Calculated properties

At the DFT-r2SCAN level, monoclinic Sn4CdPbS2Te4 (space group Cm, #8) shows a shear sound speed (polycrystalline) of 1.395 km s⁻¹ and a Debye temperature derived from elastic moduli of 145.5 K. At the DFT-r2SCAN level, HoAgSe2 (space group I41md) shows an E(VB) − E(VB−1) of 0.00 eV. According to DFT-r2SCAN, rhombohedral Cs2NaGa3F12 (space group R-3m, #166) has an energy above the convex hull of 0.0 meV atom⁻¹, an atomisation energy per atom of 4.23 eV atom⁻¹ and a density ρ of 4.27 g/cm3. According to DFT-r2SCAN, cubic BaTaS3 (space group Pm-3m, #221) has an interband part of Im ε(ω) at a photon energy of 0.5 eV of 2.4, an interband part of Im ε(ω) at a photon energy of 0.75 eV of 0.63, an interband part of Im ε(ω) at a photon energy of 1 eV of 0.26, an interband part of Im ε(ω) at a photon energy of 1.25 eV of 0.15, an interband part of Im ε(ω) at a photon energy of 1.5 eV of 0.17 and an interband part of Im ε(ω) at a photon energy of 2 eV of 1.3. According to r2SCAN+rVV10 and r2SCAN, tetragonal RbLiSe (space group P4/nmm, #129) has an average LO phonon energy of 26 meV. At the r2SCAN with HSE06 band edges level, the point defect Cr_Sc in hexagonal ScAlCO (space group P63mc, #186) (in the growth that favours it most) (remark: further charges may be stable) shows a formation energy with the Fermi level at midgap of 1.00 eV. At the r2SCAN+rVV10 level, BaIn2Te4 (space group Cccm) shows a V_zz(Ba) of 3.02 ×10²¹ V/m², a η_Q(Ba) of 0.77, an absolute value of the nuclear quadrupole coupling constant of barium of 17.2 MHz, a frequency of the uppermost Ba NQR line of 9.41 MHz, a V_zz(In) of -2.86 ×10²¹ V/m² and a η_Q(In) of 0.56. According to DFT-r2SCAN, tetragonal PbAm2O2 (space group I4/mmm, #139) has a lightness (L*) of 74, an a* value of 0.00, a b* coordinate in CIELAB colour space of 33 and a chroma C* of 33. According to r2SCAN+U+rVV10 shifted to the HSE06 gap, trigonal CsTlMoCl6 (space group P312, #149) has a long-wavelength refractive index of 1.94, a high-frequency dielectric constant ε_∞ of 3.78, a refractive index n (λ = 589 nm) of 1.91, a birefringence in the long-wavelength limit of 0.208, a 589 nm birefringence of 0.008 and a photon energy at which the direct absorption coefficient reaches 1 μm⁻¹ of 1.22 eV. According to DFT-r2SCAN, monoclinic Ba3PdAl10O20 (space group C2/m, #12) has a high-frequency dielectric constant ε_∞ of 3.29, an ionic dielectric constant ε_ion of 6.70, a RI of 1.81, an optical anisotropy Δn of 0.063, a sub-bandgap reflectance of 0.084 and an electronic polarizability of 43.7 Å³ per formula unit. According to DFT-PBEsol, cubic TiRuFeGe (space group F-43m, #216) (remark: without LO-TO splitting) has an ω_max(Γ) of 270 cm^-1. At the DFT-r2SCAN level, cubic Nb9O (space group Im-3m, #229) shows a formation energy per atom of -0.41 eV atom⁻¹. At the r2SCAN+rVV10 with HSE06 band edges level, the point defect N_Se in monoclinic In2Se3 (space group Cc, #9) (site 4a at 0.14 0.27 0.9) (remark: further charges may be stable) shows a zero-phonon line for electron capture in charge state 0 of 1.10 eV, a lattice reorganization energy λ (e⁻ capture, initial q = 0) of 0.41 eV, an average vibrational quantum for electron capture by a centre of charge 0 of 22 meV, a lower-bound estimate of the Huang–Rhys parameter S for electron trapping in charge state 0 of 18.9, a classical NMP barrier (e⁻ capture, initial charge state 0) of 0.29 eV and a luminescence peak if a centre of charge 0 captures an electron radiatively of 0.69 eV. At the DFT-r2SCAN level, tetragonal NbNi2Al5 (space group I4/mmm, #139) shows a r2SCAN square-wire resistivity ρ (w = 8 nm, T = 300 K, any SOC correction included) of 26.7 μΩ·cm, a Drude relaxation time at room temperature of 17.3 fs, a r2SCAN Ziman electron-phonon resistivity at 77 K, SOC-corrected where applicable of 1.84 μΩ·cm, a r2SCAN plasma frequency of 4.11 eV, a temperature coefficient of the phonon-limited resistivity at room temperature (r2SCAN, with any spin-orbit correction) of 0.389 % per K and a ratio of worst-direction to best-direction resistivity in r2SCAN, after any SOC correction of 2.31. At the DFT-r2SCAN level, rhombohedral Ir3In2S2 (space group R-3m, #166) shows a volume of 18.0 Å^3/atom. According to DFT-PBEsol, tetragonal ZrInAl2 (space group P4/mmm, #123) has an ab-plane ρ × λ of 9.640 10⁻¹⁶ Ω m², a ρ × λ parallel to the c axis of 9.673 10⁻¹⁶ Ω m², a VRH Poisson's ratio of 0.293, a polycrystalline longitudinal sound velocity of 5.274 km s⁻¹, a shear sound speed (polycrystalline) of 2.851 km s⁻¹ and a Debye temperature derived from elastic moduli of 358.5 K. At the r2SCAN+rVV10 level, tetragonal C10H6CaN4O4 (space group I41/amd, #141) shows a stiffness coefficient c11 of 78.0 GPa, a stiffness coefficient c12 of 20.4 GPa, a stiffness coefficient c13 of 8.6 GPa, a stiffness coefficient c33 of 52.4 GPa, a stiffness coefficient c44 of 6.2 GPa and a stiffness coefficient c66 of 2.2 GPa. According to r2SCAN+rVV10, monoclinic Ga3AsSe3 (space group Cm, #8) (at 300 K) has a heat-carrier mean free path (median) of 52 nm, a median group velocity of heat-carrying phonons of 1.9 km s⁻¹ and a median phonon lifetime (heat-carrying modes) of 29 ps. According to DFT-r2SCAN, hexagonal Sr2Pt7Ga12 (space group P-6, #174) has an occupation n_5d per Pt atom of 9.0, a centroid of the occupied Pt 5d PDOS (E_F = 0) of -3.88 eV, an occupation n_4s per Ga atom of 1.1, a centroid of the occupied Ga 4s PDOS (E_F = 0) of -6.84 eV, an occupation n_4p per Ga atom of 2.2 and a centroid of the occupied Ga 4p PDOS (E_F = 0) of -4.04 eV. At the r2SCAN+rVV10 level, As2O2Se (space group P1) shows a formation energy per atom of -0.90 eV atom⁻¹. According to RPA+ on r2SCAN's orbitals, V_O migration in rhombohedral LaAlO3 (q=+2) (remark: not checked against measurements) has an E_mig for one 2.70 Å hop (second-shortest jump length) of 0.79 eV. According to DFT-r2SCAN, tetragonal Mn3Pd12In (space group P4/mmm, #123) has a bulk modulus B of 161 GPa. At the DFT-r2SCAN level, orthorhombic ordered Ba0.8Ca0.2ZrO3 (space group Cmmm, #65) shows an occupation n_5p per Ba atom of 5.9, a VBM-referenced center of mass of the occupied Ba 5p partial DOS of -10.71 eV, an occupation n_4d per Zr atom of 1.8, a VBM-referenced center of mass of the occupied Zr 4d partial DOS of -2.82 eV, an occupation n_2p per O atom of 5.1 and a VBM-referenced center of mass of the occupied O 2p partial DOS of -1.74 eV. According to DFT-r2SCAN, TiFe3Co8Si4 (space group Pm-3m) has a net magnetic moment μ of 1.25 μB/atom. At the r2SCAN+rVV10 level, Te2SO7 (space group Pmn21) shows a bulk modulus B of 45 GPa. At the r2SCAN, with independent particles level, cubic DyMgNi4H6 (space group F-43m, #216) shows a thin-film extinction coefficient (k) at λ = 193 nm of 1.36 and a film refractive index at 193 nm of 1.77. According to HSE06+SOC, holes in Bi2Sb2S3 (space group R-3m) has a 600 K Seebeck coefficient when doped to 1e+18 carriers per cubic centimeter of 4 μV K⁻¹, a 600 K Seebeck coefficient when doped to 1e+19 carriers per cubic centimeter of 172 μV K⁻¹, a 600 K Seebeck coefficient when doped to 1e+20 carriers per cubic centimeter of 178 μV K⁻¹ and a 600 K Seebeck coefficient when doped to 1e+21 carriers per cubic centimeter of 40 μV K⁻¹. At the r2SCAN+rVV10 with HSE06 band edges level, the point defect Mg_Er in cubic Er2MgSe4 (space group Fd-3m, #227) (remark: further charges may be stable) shows a luminescence band width at room temperature for capture of an electron by the defect with charge 0 of 0.41 eV. At the r2SCAN+D4 level, rhombohedral Cs3SbS3 (space group R3m, #160) shows a lowest optical phonon frequency at Γ (imaginary shown as negative) of 40.13 cm^-1, an average high-frequency dielectric constant of 3.773, a long-wavelength refractive index n_∞ averaged over polarisation directions of 1.942 and a refractive index difference n_e − n_o of -0.107. According to DFT-r2SCAN, tetragonal MnFePd4Ga2 (space group P4/mmm, #123) has a lightness (L*) of 74, an a* value of 5, a b* coordinate in CIELAB colour space of 6 and a chroma C* of 7. At the r2SCAN+rVV10 with HSE06 band edges level, Sm on Ag's site in Ag2In2SeS3 (space group C2) (in the growth that favours it most) (remark: further charges may be stable) shows a formation energy with the Fermi level at midgap of 1.83 eV. At the r2SCAN+rVV10 level, orthorhombic FrCuUTe3 (space group Cmcm, #63) shows an absolute value of the spin moment μ_S at the U site (SOC included) of 2.03 μ_B.